1. Mg3BiN in Pm-3m, interstitial Bi: DFT-HSE06 (remark: further charges may be stable) (+3/+1) level relative to the valence band maximum 0.29 eV, (+3/+1) level's depth below the conduction band minimum 0.97 eV
2. sulvanite Cu₃NbS₄ in P4̄3m, no. 215, Tm on the Cu site: DFT-HSE06 (remark: 4f levels left out) (+2/+1) level relative to the valence band maximum 1.02 eV, (+2/+1) level's depth below the conduction band minimum 1.61 eV, (+1/0) level relative to the valence band maximum 1.88 eV, donor ionization energy (+1/0) 0.75 eV, acceptor ionization energy (0/-1) 2.25 eV, (0/-1) level's depth below the conduction band minimum 0.38 eV
3. ZnInGaO$_{4}$ in No. 160, Nb$_{Ga}$: DD-RSH-CAM (remark: further charges may be stable) (+2/+1) level relative to the valence band maximum 3.80 eV, (+2/+1) level's depth below the conduction band minimum 0.67 eV
4. ordered Mg$_{0.5}$Hg$_{0.25}$Cd$_{0.25}$Se in No. 121, In$_{Cd}$: DFT-HSE06 (+1/0) level relative to the valence band maximum 1.96 eV, donor ionization energy (+1/0) 0.02 eV